First-principles data

According to HSE06, La₂Fe₄AsPN₂ (Amm2) has a unit cell volume of 314.0 Å³ and a number of atoms in the cell of 20.

At the PBEsol level, Y₄LaIn₃O₁₂ (P1̄) shows a unit cell volume of 271.7 Å³ and a number of formula units Z of 1.

According to MACE-MPA-0 (machine-learned potential), TaMoN₂ (P6₃/mmc) has a unit cell volume of 83.23 Å³ and a number of atoms in the cell of 8.

According to PET-OMAD-S (machine-learned potential), InSbSe₃ (R3m) has a unit cell volume (hexagonal axes, 15 atoms) of 364.8 Å³ and a volume per atom of 24.32 Å³.

At the r2SCAN level, La2YNb3O12 (C2/c) shows a unit cell volume (Z = 4) of 965.5 Å³.

At the PBEsol level, Al₂SbAs (R3m) shows a unit cell volume (hexagonal axes) of 311.7 Å³, a number of formula units Z of 3 and a volume per atom of 25.98 Å³.

At the GFN1-xTB (tight binding) level, Pb₄MgSe₃Te₂ (R3m) shows a unit cell volume (hexagonal axes, Z = 3) of 793.3 Å³ and a volume per atom of 26.44 Å³.

According to r2SCAN, PdAu (Pm-3m) has a unit cell volume (2 atoms) of 32.54 Å³ and a volume per atom of 16.27 Å³.

At the r2SCAN level, BaSrYNbO₆ (F4̄3m) shows a unit cell volume of 593.6 Å³ and a number of formula units Z of 4.

According to r2SCAN, Sr₃Ni₄Zn₄ (Immm) has a unit cell volume (22 atoms) of 415.6 Å³.

According to r2SCAN, InMoO₃ (C2/m) has a unit cell volume (20 atoms) of 320.2 Å³.

At the r2SCAN+U level, SrCu₃Cr₄O₁₂ (Im3̄) shows a unit cell volume of 386.0 Å³, a number of formula units Z of 2 and a volume per atom of 9.650 Å³.